Computed values

[r2SCAN+D4] NH4PI4 (P-1, no. 2): magnetic moment = 0.00 μB per formula unit
[r2SCAN] Ta2Bi4SrO11Te (Pmc2_1, no. 26): magnetic moment = 0.00 μB per formula unit
[LDA] 1T-CrTe2 (P-3m1): magnetic moment = 2.33 μB per formula unit
[rev-vdW-DF2] ScSe3 (P-31m, no. 162): magnetic moment = 0.00 μB per formula unit
[r2SCAN+rVV10] Y2Ca2O5 (P6_3mc, no. 186): magnetic moment = 0.00 μB per formula unit
[PBEsol] Ni3Fe (I4/mmm): magnetic moment = 4.58 μB per formula unit
[r2SCAN] CaHBr (P4/nmm): magnetic moment = 0.00 μB per formula unit
[HSE06] ErBiO3 (Ibca) (remark: 4f moments left out): magnetic moment = 0.00 μB per formula unit
[PBEsol+SOC] PdPtFe2Si2 (P4mm, no. 99) (remark: another spin order may be lower): magnetic moment = 3.52 μB per formula unit
[r2SCAN-L] Al2Pd5U (I4/mmm, no. 139): magnetic moment = 2.43 μB per formula unit
[AM05] MgCu2O3 (Cmc21): magnetic moment = 0.00 μB per formula unit
[r2SCANh] VSr2N3 (C2/c, no. 15): magnetic moment = 0.00 μB per formula unit
[r2SCAN] LiScO2 (R-3m): magnetic moment = 0.00 μB per formula unit
[r2SCAN] SnIn2FeO6 (R3, no. 146) (remark: doubtful: the run may have ended in a false, metastable or unconverged electronic or spin state; other calculations of this phase find no net moment): magnetic moment = 4.15 μB per formula unit
[r2SCAN+rVV10] TiPb2O5 (Ima2, no. 46): magnetic moment = 0.00 μB per formula unit
[r2SCAN] AlZrSc2 (I4/mmm, no. 139): magnetic moment = 0.00 μB per formula unit
[PBEsol] RuYSr2O6 (P4/mmm, no. 123) (remark: doubtful; another spin order may be lower): magnetic moment = 2.57 μB per formula unit
[r2SCAN+rVV10] TlCoPaSe3 (Cmcm): magnetic moment = 1.00 μB per formula unit
[PBE] IrAlIn6SiO8 (F-43m, no. 216): magnetic moment = 0.00 μB per formula unit
[PBEsol] Fe4ZrY (F-43m, no. 216): magnetic moment = 5.96 μB per formula unit
[PBE+U] FeLaBa3O6 (R-3c, no. 167) (remark: another spin order may be lower): magnetic moment = 5.00 μB per formula unit
[r2SCAN+U] KCo2F6 (Cm): magnetic moment = 1.00 μB per formula unit
[r2SCAN] Be2PO3N (P21/m): magnetic moment = 0.00 μB per formula unit
[r2SCAN+U] CrMnBa2O6 (Fm-3m, no. 225): magnetic moment = 1.0 μB per formula unit